Formula & Theory & Energy above hull [meV/atom] & Cohesive energy [eV/atom] & States at Fermi level [per eV per atom] & Unenhanced Sommerfeld coefficient [mJ/(mol K²)] & Density [g/cm³] & Formation energy with spin-orbit coupling [eV/atom] \\
\hline
NP-LaPdSn & r2SCAN meta-GGA & 14 & 4.74 & 0.80 & 5.64 & 8.20 & -0.972 \\